First-principles data

SOGGA run on Ba2WO5 in Pnma, Se substituting for O (site 3 of 4), 1 in 20 (remark: doubtful: it includes the strain energy of another functional's geometry) finished: substitution energy E_sub = 4.0 eV
r2SCAN+SOC run on Zr5Te6 in P-3m1, Lu substituting for Zr (site 1 of 4), 1 in 15 (remark: doubtful: it includes the strain energy of another functional's geometry) finished: substitution energy E_sub = -0.3 eV
HSE06 run on K2BaBiH in P2/m, Rb substituting for Ba, 1 in 6 (remark: doubtful: it includes the strain energy of another functional's geometry) finished: substitution energy E_sub = 1.5 eV
r2SCAN+D3(BJ) run on AgS2 in Fmmm, No. 69, substitutional mercury impurity at the silver site, 1-in-10 replacement finished: substitution energy E_sub = 0.6 eV
SevenNet-0 (machine-learned potential) run on pyrochlore yttrium iridate, substitutional sulfur impurity at the oxygen site (next to 2 Ir), 1-in-28 replacement finished: substitution energy E_sub = 2.8 eV
PBEsol run on Zn4SSeTe2 in R3m, Br substituting for Se (site 2 of 2), 1 in 6 finished: substitution energy E_sub = 1.2 eV
LDA run on selenium disulfide in P1, No. 1, substitutional gallium impurity at the selenium site (site 1 of 2), 1-in-12 replacement (remark: doubtful: it relaxed to a cell whose proportions differ from the given one's by over 8%) finished: substitution energy E_sub = 0.1 eV
PBEsol run on Rh6Mg2C in Fm-3m, No. 225, substitutional germanium impurity at the carbon site, 1-in-4 replacement finished: substitution energy E_sub = 1.8 eV
LDA run on Ta2V3Co in R-3m, Ti substituting for V, 1 in 12 (remark: doubtful: it includes the strain energy of another functional's geometry) finished: substitution energy E_sub = 0.2 eV
r2SCAN+D4+SOC run on Tl2Cd3Sb3 in P-1, No. 2, substitutional gallium impurity at the cadmium site (3-fold site), 1-in-12 replacement (remark: doubtful: it includes the strain energy of another functional's geometry) finished: substitution energy E_sub = 0.5 eV
rev-vdW-DF2 run on Al4N2PAs in P3m1, Se substituting for As, 1 in 4 (remark: doubtful: it includes the strain energy of another functional's geometry) finished: substitution energy E_sub = -0.3 eV
HSE06 run on SnPbSeTe in R-3m, No. 166, substitutional arsenic impurity at the tellurium site (next to 6 Pb), 1-in-8 replacement (remark: doubtful) finished: substitution energy E_sub = 1.2 eV
PET-OMat-S (machine-learned potential) run on 2H-CuScO2 in P6_3/mmc, No. 194, substitutional hafnium impurity at the scandium site, 1-in-8 replacement finished: substitution energy E_sub = 0.4 eV
r2SCAN+SOC run on SrPdSi in P213, Pt substituting for Pd, 1 in 16 (remark: doubtful: it includes the strain energy of another functional's geometry) finished: substitution energy E_sub = -0.8 eV
r2SCAN+D3(BJ) run on KNaLi2S2 in P4mm, Ba substituting for K, 1 in 4 finished: substitution energy E_sub = 0.7 eV
SevenNet-0 (machine-learned potential) run on kotulskite (palladium monotelluride), substitutional vanadium impurity at the palladium site, 1-in-16 replacement finished: substitution energy E_sub = 0.1 eV
LDA run on In4P2AsSb in I-4, No. 82, substitutional silicon impurity at the phosphorus site (site 1 of 2), 1-in-10 replacement (remark: doubtful: it includes the strain energy of another functional's geometry) finished: substitution energy E_sub = 1.4 eV
PBEsol run on rubidium tetrafluoromanganate(II) in C2/m, No. 12, substitutional nickel impurity at the manganese site, 1-in-4 replacement (remark: doubtful: it relaxed to a cell whose proportions differ from the given one's by over 8%) finished: substitution energy E_sub = 1.6 eV
r2SCAN+SOC run on WC-type niobium nitride, substitutional tin impurity at the niobium site, 1-in-18 replacement (remark: doubtful: it includes the strain energy of another functional's geometry) finished: substitution energy E_sub = 5.4 eV
PBEsol+D3 run on orthorhombic SrSnO3 in Pnma, Na substituting for Sr, 1 in 8 (remark: doubtful: it includes the strain energy of another functional's geometry) finished: substitution energy E_sub = 5.1 eV
PET-OMat-S (machine-learned potential) run on AgAuZrMg in F-43m, No. 216, substitutional tantalum impurity at the zirconium site, 1-in-8 replacement finished: substitution energy E_sub = 1.7 eV
HSE06 run on wurtz-stannite HgCu2SiS4, substitutional vanadium impurity at the silicon site, 1-in-4 replacement finished: substitution energy E_sub = -0.4 eV
SevenNet-l3i5 (machine-learned potential) run on Ni3PtFe4 in P4/mmm, No. 123, substitutional palladium impurity at the nickel site (site 1 of 3), 1-in-12 replacement finished: substitution energy E_sub = -0.2 eV
r2SCAN run on γ2-Mn5Al8 in R3m, Ta substituting for Mn (next to 7 Al and 5 Mn), 1 in 10 finished: substitution energy E_sub = 0.2 eV